Computed values

Q: What does PET-OMat-S (machine-learned potential) give for chalcopyrite ZnSiP2?
A: The unit cell volume is 309.0 Å³ and the number of atoms in the cell is 16.

Task: estimate the GGA-PBEsol result for Fe4LuGe2 (P42/mnm).
Answer: unit cell volume 185.7 Å³ and number of formula units Z 2

Task: estimate the GGA-PBE result for Au3Cs3As2 (R-3m).
Answer: unit cell volume (hexagonal axes, 24 atoms) 851.5 Å³ and volume per atom 35.48 Å³

Task: estimate the r²SCAN result for IrMg2Gd (Cmcm).
Answer: unit cell volume (16 atoms) 346.2 Å³